Formula  Space group  Method  Result
Ca₂PtNi₃  R3̄m  PET-OMat-S (machine-learned potential)  cell volume (hexagonal axes, 18 atoms) 293.1 Å³; volume per atom 16.29 Å³
ordered Hf₀.₂₅Zr₀.₅Ti₀.₂₅O₂  Imm2  SevenNet-0 (machine-learned potential)  cell volume 300.4 Å³; number of atoms in the cell 24; volume per atom 12.52 Å³
Na2AlBC2  P-6m2  DFT-LDA  cell volume 70.28 Å³; number of atoms in the cell 6
Al4PBi2Sb  P3m1  GGA-PBE  cell volume 232.3 Å³; number of formula units Z 1
Cs₂KBiCl₆  R3̄  r2SCAN+rVV10  cell volume (hexagonal axes, Z = 3) 1039 Å³
Y₂ZrAl₆  P6/mmm  revTPSS  cell volume (9 atoms) 175.8 Å³
KAsF6  Fm-3m  r²SCAN  cell volume 668.5 Å³; number of formula units Z 4; volume per atom 20.89 Å³
AgZnPS₄  I4̄  PET-OMat-S+D3(BJ) (machine-learned potential)  cell volume (14 atoms) 300.5 Å³; volume per atom 21.46 Å³
Na₄Tb₃YSe₈  R3̄m  r2SCAN+rVV10  cell volume (hexagonal axes, 48 atoms) 1211 Å³
ordered USi₀.₅Ge₀.₅O₄  I4̄  MACE-MPA-0 (machine-learned potential)  cell volume 285.8 Å³; number of atoms in the cell 24
C₁₁H₁₅NO₂  P2₁  r2SCAN+rVV10  cell volume 469.2 Å³; number of atoms in the cell 58
Pt3Ag  Cmmm  r²SCAN  cell volume (8 atoms) 124.8 Å³; volume per atom 15.60 Å³